DFT results

| Crystal | Symmetry | System | expt. | Functional | Result |
|---|---|---|---|---|---|
| CaIn2P2 | R-3m | at 600 K | - | r2SCAN+rVV10 | a-axis κ$_{ph}$ within one 100 nm crystallite 2.3 W/m-K; b-axis lattice thermal conductivity of a single 100 nm grain 2.3 W/m-K; lattice thermal conductivity along the c axis within a single 100 nm grain 2.0 W/m-K |
| MnH2Br6 | C2/c | - | - | r2SCAN+U+rVV10 | magnetic ordering temperature in the mean-field approximation 36 K; Curie–Weiss θ 36 K; magnon bandwidth 9.7 meV |
| YAG (Y$_3$Al$_5$O$_{12}$) | Ia-3d | - | thermal conductivity = 11.2 W/(m K) (garnet, 300 K), thermal conductivity = 13 W/(m K) (undoped host) | DFT-r2SCAN | κ$_L$ along a at room temperature (BTE, r2SCAN) 9.61 W/m-K; lattice thermal conductivity along the b axis at room temperature (BTE, r2SCAN) 9.61 W/m-K; c-axis lattice thermal conductivity at room temperature from the Boltzmann transport equation with r2SCAN 9.61 W/m-K; phonon mean free path at which the normalized cumulative κ$_L$ reaches 0.5 (BTE with r2SCAN, T = 300 K) 176.4 nm; isotopically pure average lattice thermal conductivity at room temperature (r2SCAN, BTE) 9.67 W/m-K; four-phonon scattering rate of heat-carrying phonons normalized to their total rate at room temperature (Boltzmann equation, r2SCAN functional) 2.1 % |
| Sc$_3$Hf$_2$AlRh$_6$ | Immm | biaxial ε$_∥$ = -2.4%, (010) plane | - | v2-sregTM | density of states within about 0.4 eV of the Fermi energy 0.561 states/eV per atom |
| K2InP2S7 | C2/m | - | - | r2SCAN+rVV10 and r2SCAN | strongest infrared line wavenumber 534 cm-1; IR intensity of the most intense mode 1057 km/mol; total IR intensity 3424 km/mol; highest infrared-active longitudinal optical mode frequency 636 cm-1 |
| Hf$_2$VAuC | P4/mmm | - | - | DFT-r2SCAN | first-neighbor distance r(V–C) 2.01 Å; first-neighbor distance r(Hf–C) 2.23 Å; first-neighbor distance r(Hf–Au) 3.00 Å |
| Ba$_3$NiAu(001) surface | C2/m | top layer Au, then Ba | - | r2SCAN+rVV10 | outward displacement of the outermost Au atoms relative to the slab centre -0.29 Å |
| Ba2YTaO6 | I4/m | Ta on Y's site | - | r2SCAN with HSE06 band edges | ε(+1/+2) − E$_v$ 4.62 eV; E$_c$ − ε(+1/+2) 0.44 eV; ε(-1/+1) − E$_v$ 4.87 eV; E$_c$ − ε(-1/+1) 0.19 eV |
| CdAl$_4$S$_7$ | Pmn2$_1$ | - | - | r2SCAN+rVV10 | Cd 4d orbital occupancy per atom 10; barycentre of the filled part of the Cd 4d band referenced to the valence band edge E$_v$ -7.98 eV; Al 3p orbital occupancy per atom 1.6; S 3p orbital occupancy per atom 4.8; barycentre of the filled part of the S 3p band referenced to the valence band edge E$_v$ -2.15 eV |
| C14H14N4O4Zn | Cc | - | - | DFT-HSE06 | calculated direct band gap 4.34 eV; calculated band gap including spin-orbit coupling 4.33 eV |
| CuBrCl$_4$ | C2/c | - | - | r2SCAN+rVV10 | hole density-of-states effective mass 5.3 m₀; valence-band effective DOS at room temperature 3.1e+20 cm⁻³; spacing between the uppermost valence band and the next one of like spin 0.00 eV |
| InAl$_3$Sb$_2$As$_2$ | P1 | - | - | DFT-PBEsol | cell volume per atom 27.1 Å3/atom |